Simulation summary

K2PtU3O12 (R-3m)
functional: r2SCAN shifted to the HSE06 gap
RI (long-wavelength limit): 2.07
ε_inf: 4.29
index of refraction at 589 nm: 2.16
long-wavelength birefringence: 0.092
Δn at 589 nm: 0.105
Abbe number: 15

double perovskite bismuth nickel manganese oxide (P21/c)
functional: r2SCAN+U shifted to the HSE06 gap
RI (long-wavelength limit): 2.69
ε_inf: 7.22
index of refraction at 589 nm: 2.93
long-wavelength birefringence: 0.046
Δn at 589 nm: 0.067
optical absorption edge at 1 μm⁻¹ (direct transitions only): 2.38 eV

C20H16N2O2 (P-1)
functional: r2SCAN+rVV10 shifted to the HSE06 gap
RI (long-wavelength limit): 1.93
ε_inf: 3.73
index of refraction at 589 nm: 2.07
long-wavelength birefringence: 0.700
Δn at 589 nm: 0.970
optical absorption edge at 1 μm⁻¹ (direct transitions only): 3.20 eV

K2NaScF6 (I4/m)
functional: r2SCAN shifted to the HSE06 gap
RI (long-wavelength limit): 1.43
ε_inf: 2.03
index of refraction at 589 nm: 1.43
long-wavelength birefringence: 0.002
Δn at 589 nm: 0.002
Abbe number: 91

lithium strontium aluminum fluoride (LiSAF)
functional: r2SCAN shifted to the HSE06 gap
RI (long-wavelength limit): 1.39
ε_inf: 1.93
index of refraction at 589 nm: 1.39
long-wavelength birefringence: 0.006
Δn at 589 nm: 0.006
Abbe number: 130
observed: LiSrAlF6 (colquiriite, P-31c): refractive index 1.4 (single crystal, Cr3+-doped laser crystal)

NH4InCl4 (I41/a)
functional: r2SCAN+rVV10 shifted to the HSE06 gap
RI (long-wavelength limit): 1.68
ε_inf: 2.82
index of refraction at 589 nm: 1.71
long-wavelength birefringence: 0.001
Δn at 589 nm: 0.000
Abbe number: 38

nickel tantalate (P321)
functional: r2SCAN+U shifted to the HSE06 gap
RI (long-wavelength limit): 2.21
ε_inf: 4.89
index of refraction at 589 nm: 2.27
long-wavelength birefringence: 0.079
Δn at 589 nm: 0.095
Abbe number: 27

C12H7FeNO3S3 (P21)
functional: r2SCAN+rVV10 shifted to the HSE06 gap
RI (long-wavelength limit): 2.16
ε_inf: 4.65
long-wavelength birefringence: 0.733
Δn at 589 nm: 2.140
optical absorption edge at 1 μm⁻¹ (direct transitions only): 1.58 eV
theoretical absorption onset relative to the band gap: 0.09 eV